Crystal  Symmetry  Functional  Result
HoFeCo  Imma  r2SCAN meta-GGA  volume of the unit cell (12 atoms) 188.3 Å³
galena (PbS)  Fm-3m  DFT-LDA  volume of the unit cell (8 atoms) 196.1 Å³
silver tetracyanoborate  No. 215  DFT-LDA  volume of the conventional unit cell (10 atoms) 179.3 Å³; volume per atom 17.93 Å³
LiHgVO4  No. 113  r2SCAN+rVV10  unit cell volume (14 atoms) 189.3 Å³; volume per atom 13.52 Å³
LaCuOS  P4/nmm  MACE-MPA-0 (machine-learned potential)  volume of the conventional unit cell (Z = 2) 136.7 Å³; volume per atom 17.08 Å³
wurtzite gallium arsenide  No. 186  PBE+D3(BJ)  volume of the unit cell 92.67 Å³; number of formula units Z 2
Sc3Ir2Ni  No. 123  DFT (PBEsol)  unit cell volume 95.74 Å³; number of atoms in the cell 6
RhCo2Ag  No. 156  AM05  cell volume V (4 atoms) 51.75 Å³
Sr2MgH6  No. 164  SevenNet-0 (machine-learned potential)  unit cell volume (9 atoms) 109.9 Å³; volume per atom 12.21 Å³
PbTaCSn  No. 160  r2SCAN+rVV10  volume of the conventional unit cell (hexagonal axes, Z = 3) 268.1 Å³
NbTiSi4  Amm2  PET-OMat-S (machine-learned potential)  conventional cell volume (Z = 2) 176.7 Å³
Ir2Pt  P-3m1  r2SCAN+SOC  volume of the unit cell (Z = 1) 43.75 Å³; volume per atom 14.58 Å³